Q: What does PBEsol+DMFT give for the (001) surface plane of chromium arsenide (Cr2As) (P4/nmm) (t_film = 12.4 Å)?
A: The largest lasting moment of a d shell in the paramagnet is 2.066 μB and the largest instantaneous moment of a d shell is 2.740 μB.

Q: What does PBEsol+DMFT give for a (110) slab of manganese arsenide (Mn2As) (thickness ≈ 8 Å, Co substituted for the outermost Mn)?
A: The largest lasting moment of a d shell in the paramagnet is 2.297 μB and the largest instantaneous moment of a d shell is 2.875 μB.

Q: What does PBEsol+DMFT give for Sc2RuIr intermetallic (Fm-3m) (in the unit cell of Sc2RuCo)?
A: The largest lasting moment of a d shell in the paramagnet is 0.064 μB, the largest instantaneous moment of a d shell is 1.411 μB and the mass enhancement of the quasiparticles is 1.033.

Task: estimate the PBEsol+DMFT result for a substitutional Fe impurity at the Mn site in MnNa2GeO4 (Pc) (1 in every 4 substituted).
Answer: largest lasting moment of a d shell in the paramagnet 4.827 μB and largest instantaneous moment of a d shell 4.844 μB

Q: What does PBEsol+DMFT give for a substitutional Mn impurity at the Co site in CoNi2Cu2 intermetallic (P-3m1) (1 in every 7 substituted)?
A: The largest lasting moment of a d shell in the paramagnet is 3.297 μB and the largest instantaneous moment of a d shell is 3.512 μB.

Task: estimate the PBEsol+DMFT result for nickel oxide (NiO) (R-3m) (-0.75% axial strain in the [1-100] direction).
Answer: largest lasting moment of a d shell in the paramagnet 1.877 μB and largest instantaneous moment of a d shell 1.908 μB

Q: What does PBEsol+DMFT give for a neutral Co-on-Ta antisite in Ti2Ta2Co (I4/mmm) (25-atom cell)?
A: The largest lasting moment of a d shell in the paramagnet is 0.291 μB and the largest instantaneous moment of a d shell is 1.625 μB.

Task: estimate the PBEsol+DMFT result for TaNbC2 (Pmmn).
Answer: largest lasting moment of a d shell in the paramagnet 0.039 μB, largest instantaneous moment of a d shell 1.655 μB and mass enhancement of the quasiparticles 1.034

Q: What does PBEsol+DMFT give for D019 SnFe3?
A: The largest lasting moment of a d shell in the paramagnet is 1.885 μB, the largest instantaneous moment of a d shell is 2.382 μB and the mass enhancement of the quasiparticles is 5.135.

Task: estimate the PBEsol+DMFT result for V4CrS4 (I4/m).
Answer: largest lasting moment of a d shell in the paramagnet 0.330 μB, largest instantaneous moment of a d shell 1.886 μB and mass enhancement of the quasiparticles 1.329

Q: What does PBEsol+DMFT give for FePtNi intermetallic (C2)?
A: The largest lasting moment of a d shell in the paramagnet is 2.649 μB and the largest instantaneous moment of a d shell is 2.853 μB.

Task: estimate the PBEsol+DMFT result for Ti8CoZn3 (P4/mmm) (+1.5% shear strain between [110] and [001]).
Answer: largest lasting moment of a d shell in the paramagnet 0.304 μB, largest instantaneous moment of a d shell 1.699 μB and mass enhancement of the quasiparticles 1.240

Q: What does PBEsol+DMFT give for yttrium copper oxide (YCu2O4) (I41/a) (-1.5% (001) biaxial strain)?
A: The largest lasting moment of a d shell in the paramagnet is 0.323 μB, the largest instantaneous moment of a d shell is 0.863 μB and the mass enhancement of the quasiparticles is 2.072.

Task: estimate the PBEsol+DMFT result for Ru3Rh2Co2 intermetallic (C2/m).
Answer: largest lasting moment of a d shell in the paramagnet 0.534 μB, largest instantaneous moment of a d shell 1.607 μB and mass enhancement of the quasiparticles 1.508

Q: What does PBEsol+DMFT give for chromium tungsten titanium carbide (Cr3WTi2C6) (C2/m)?
A: The largest lasting moment of a d shell in the paramagnet is 0.996 μB, the largest instantaneous moment of a d shell is 2.129 μB and the mass enhancement of the quasiparticles is 2.034.

Task: estimate the PBEsol+DMFT result for V3WMn4 intermetallic (Pmmm).
Answer: largest lasting moment of a d shell in the paramagnet 0.120 μB and largest instantaneous moment of a d shell 1.866 μB